First-principles data

formula	space group	case	theory	result
C₂₂H₁₉NOSe	P1	-	HSE06+D3(BJ)	computed band gap 3.10 eV
VNiMg₁₄O₁₆	Pmmm	-	r2SCAN+U shifted to the HSE06 gap	refractive index at long wavelengths 1.74; electronic permittivity 3.03; refractive index at 589 nm 1.76; birefringence at long wavelengths 0.019; birefringence at 589 nm 0.023; Abbe number 49
spodumene (AlLiSi₂O₆)	-	substitutional Ti impurity at the Al site (TiAl)	r2SCAN with HSE06 band edges	zero phonon line (hole capture at charge 0) 4.14 eV; relaxation energy (hole capture at charge 0) 1.25 eV; mean phonon energy (hole capture at charge 0) 91 meV; lower bound on the Huang Rhys factor (hole capture at charge 0) 13.7; classical barrier to nonradiative capture (hole capture at charge 0) 1.67 eV; emission peak if radiative (hole capture at charge 0) 2.89 eV
Ca₂C₃	C2/m	-	diffusion Monte Carlo on cohesion (with LDA's fixed nodes)	cohesive energy by diffusion Monte Carlo 5.51 eV per atom
TiZn16	Cmcm	-	r²SCAN	colour CIELAB (L*) 86; colour CIELAB (a*) 1; colour CIELAB (b*) -2; colour CIELAB (C*) 2
Fe3B	Cmcm	-	r²SCAN	reflectance (450 nm) 51 %; reflectance (550 nm) 55 %; reflectance (633 nm) 56 %; reflectance (650 nm) 57 %
SnIn₂Ba₂	C2/m	-	r²SCAN	elastic constant (C11) 51.1 GPa; elastic constant (C12) 15.2 GPa; elastic constant (C13) 17.0 GPa; elastic constant (C22) 57.2 GPa; elastic constant (C23) 22.3 GPa; elastic constant (C33) 49.7 GPa
In₂CaP₂	P6₃/mmc	P monovacancy (VP)	r2SCAN with HSE06 band edges	transition level above valence band (-2/-3) 1.05 eV; transition level below conduction band (-2/-3) 0.07 eV